{"formula": "Nb2RuB2", "sg": "P4/mnc, No. 128", "case": "interstitial chlorine (Cl(i))", "xc": "r2SCAN meta-GGA", "Cl binding energy (one added atom) [eV]": -5.75, "effective volume of one added chlorine atom [Å³]": 17.2, "ΔM_tot of the cell on adding one Cl atom [Bohr magnetons]": 0.00}